DFT results

orthorhombic BaPd$_2$Sr$_4$ [Ima2, #46] was studied in DFT (r2SCAN), where its distance to the convex hull equals 68 meV/atom, its cohesive energy E$_c$ equals 2.83 eV per atom, its electronic density of states at the Fermi level N(E$_F$) equals 0.62 per eV per atom, its unrenormalised electronic heat capacity coefficient equals 10.22 mJ/(mol K²) and its crystal density equals 4.02 g/cc.
Within DFT (r2SCAN), trigonal Al$_4$Li$_3$Rh$_2$ [P$\bar{3}$m1, #164] is found to have a distance to the convex hull of 16 meV/atom, a cohesive energy E$_c$ of 3.98 eV per atom, an electronic density of states at the Fermi level N(E$_F$) of 0.37 per eV per atom, an unrenormalised electronic heat capacity coefficient of 7.83 mJ/(mol K²) and a crystal density of 4.49 g/cc.
tetragonal FeMg$_4$Rh$_5$ [P4/mmm, #123] was studied in DFT (r2SCAN), where its distance to the convex hull equals 3 meV/atom, its cohesive energy E$_c$ equals 4.31 eV per atom, its electronic density of states at the Fermi level N(E$_F$) equals 0.36 per eV per atom, its unrenormalised electronic heat capacity coefficient equals 8.4 mJ/(mol K²) and its crystal density equals 7.67 g/cc.
orthorhombic AuMg$_5$Y$_6$ [Cmmm, #65] was studied in DFT (r2SCAN), where its distance to the convex hull equals 34 meV/atom, its cohesive energy E$_c$ equals 3.29 eV per atom, its electronic density of states at the Fermi level N(E$_F$) equals 0.83 per eV per atom, its unrenormalised electronic heat capacity coefficient equals 23.4 mJ/(mol K²), its crystal density equals 4.41 g/cc and its DFT+SOC formation energy equals -0.237 eV per atom.
hexagonal Al$_3$CaNi$_2$ [P6/mmm, #191] was studied in DFT (r2SCAN), where its distance to the convex hull equals 80 meV/atom, its cohesive energy E$_c$ equals 4.17 eV per atom, its electronic density of states at the Fermi level N(E$_F$) equals 0.63 per eV per atom, its unrenormalised electronic heat capacity coefficient equals 8.88 mJ/(mol K²) and its crystal density equals 4.09 g/cc.
tetragonal Cu$_4$PaSi$_3$ [P4/mmm, #123] was studied in DFT (r2SCAN), where its distance to the convex hull equals 0.0 meV/atom, its cohesive energy E$_c$ equals 4.81 eV per atom, its electronic density of states at the Fermi level N(E$_F$) equals 0.48 per eV per atom, its unrenormalised electronic heat capacity coefficient equals 9.12 mJ/(mol K²), its crystal density equals 7.96 g/cc and its DFT+SOC formation energy equals -0.319 eV per atom.
Zr2Ru12Si7 [P-6] was studied in DFT (r2SCAN), where its distance to the convex hull equals 70 meV/atom, its cohesive energy E$_c$ equals 6.28 eV per atom, its electronic density of states at the Fermi level N(E$_F$) equals 0.77 per eV per atom, its unrenormalised electronic heat capacity coefficient equals 38.2 mJ/(mol K²) and its crystal density equals 8.80 g/cc.
Within DFT (r2SCAN), cubic GePtSn [F$\bar{4}$3m, #216] is found to have a distance to the convex hull of 81 meV/atom, a cohesive energy E$_c$ of 4.60 eV per atom, an electronic density of states at the Fermi level N(E$_F$) of 0.33 per eV per atom, an unrenormalised electronic heat capacity coefficient of 2.31 mJ/(mol K²), a crystal density of 10.43 g/cc and a DFT+SOC formation energy of -0.309 eV per atom.
Within DFT (r2SCAN), hexagonal InPdPr [P$\bar{6}$2m, #189] is found to have a distance to the convex hull of 0.0 meV/atom, an electronic density of states at the Fermi level N(E$_F$) of 0.90 per eV per atom, an unrenormalised electronic heat capacity coefficient of 6.33 mJ/(mol K²) and a crystal density of 8.50 g/cc.
Within DFT (r2SCAN), LaOs2B2 [Fddd] is found to have a distance to the convex hull of 0.0 meV/atom, a cohesive energy E$_c$ of 7.03 eV per atom, an electronic density of states at the Fermi level N(E$_F$) of 0.31 per eV per atom, an unrenormalised electronic heat capacity coefficient of 3.70 mJ/(mol K²), a crystal density of 11.68 g/cc and a DFT+SOC formation energy of -0.507 eV per atom.
Within r²SCAN+rVV10, orthorhombic Ce$_2$KS$_4$ [Pnma, #62] is found to have a distance to the convex hull of 21 meV/atom, a cohesive energy E$_c$ of 5.23 eV per atom, an electronic density of states at the Fermi level N(E$_F$) of 1.55 per eV per atom, an unrenormalised electronic heat capacity coefficient of 25.55 mJ/(mol K²) and a crystal density of 3.98 g/cc.
Within DFT (r2SCAN), tetragonal Al$_4$CaCu$_9$ [I4/mcm, #140] is found to have a distance to the convex hull of 1 meV/atom, a cohesive energy E$_c$ of 3.93 eV per atom, an electronic density of states at the Fermi level N(E$_F$) of 0.41 per eV per atom, an unrenormalised electronic heat capacity coefficient of 13.6 mJ/(mol K²) and a crystal density of 6.05 g/cc.
Within DFT (r2SCAN), cubic BaCoZn$_3$ [Pm$\bar{3}$m, #221] is found to have a distance to the convex hull of 132 meV/atom, a cohesive energy E$_c$ of 2.30 eV per atom, an electronic density of states at the Fermi level N(E$_F$) of 0.55 per eV per atom, an unrenormalised electronic heat capacity coefficient of 6.50 mJ/(mol K²) and a crystal density of 6.18 g/cc.
rhombohedral GeSe$_8$Ti$_4$ [R$\bar{3}$m, #166] was studied in DFT (r2SCAN), where its distance to the convex hull equals 73 meV/atom, its cohesive energy E$_c$ equals 4.42 eV per atom, its electronic density of states at the Fermi level N(E$_F$) equals 0.47 per eV per atom, its unrenormalised electronic heat capacity coefficient equals 14.6 mJ/(mol K²) and its crystal density equals 5.02 g/cc.
Within DFT (r2SCAN), trigonal LiPd$_2$Sn$_2$ [P$\bar{3}$m1, #164] is found to have a distance to the convex hull of 0.0 meV/atom, a cohesive energy E$_c$ of 3.82 eV per atom, an electronic density of states at the Fermi level N(E$_F$) of 0.26 per eV per atom, an unrenormalised electronic heat capacity coefficient of 3.10 mJ/(mol K²), a crystal density of 8.07 g/cc and a DFT+SOC formation energy of -0.555 eV per atom.
monoclinic Au$_2$La$_6$NPd [P2$_1$/c, #14] was studied in DFT (r2SCAN), where its distance to the convex hull equals 59 meV/atom, its cohesive energy E$_c$ equals 4.75 eV per atom, its electronic density of states at the Fermi level N(E$_F$) equals 0.77 per eV per atom, its unrenormalised electronic heat capacity coefficient equals 18.1 mJ/(mol K²), its crystal density equals 7.88 g/cc and its DFT+SOC formation energy equals -0.828 eV per atom.